Simulation summary

[HSE06] GaIrBe₄ [F4̄3m, cubic]: computed band gap = 0.72 eV
[r2SCAN] BaPd2P2 [P4/mmm]: computed band gap = 0.00 eV
[HSE06] GaAuSr₂P [P2₁/m, monoclinic]: computed band gap = 0.00 eV
[r2SCAN+U] MgFe2O4 [Imma]: computed band gap = 1.83 eV
[PBEsol] Al2B3N5 [Imm2], at 9 GPa: computed band gap = 2.85 eV
[PBEsol] Bi₂Ti₃ScP₂ [P6̄m2, hexagonal], ordering with P3m1 symmetry, 28% of pairs unlike: computed band gap = 0.00 eV
[PBEsol] Ti5Ni6Al [Immm]: computed band gap = 0.00 eV
[HSE06] V5Si3 [I4/mcm], (101) surface, 6.3 Å film: computed band gap = 0.00 eV [experiment: bulk V5Si3 (I4/mcm): band gap = 0 eV (metallic, no gap)]
[HSE06] AgRbCl₂ [Cmcm, orthorhombic]: computed band gap = 3.60 eV
[HSE06+D3] MgHg4Te5 [I-4m2]: computed band gap = 0.60 eV
[HSE06] Cs2Na2PbSi11As10P2 [Pm]: computed band gap = 1.60 eV
[HSE06] NiCeBa₂O₅ [Cmc2₁, orthorhombic]: computed band gap = 3.03 eV
[r2SCAN+U+rVV10] K3Na3CoBr8 [R-3m]: computed band gap = 3.14 eV
[r2SCAN] Sr₂RbF₆ [Fmmm, orthorhombic]: computed band gap = 0.00 eV
[G0W0 from r2SCAN, plus r2SCAN's shift by spin-orbit coupling] rock-salt yttrium nitride [Fm3̄m, cubic], using the r²SCAN-relaxed structure: computed band gap = 1.10 eV [experiment: band gap = 1.5 eV]
[r2SCAN] CaZrZn2 [P4/mmm]: computed band gap = 0.00 eV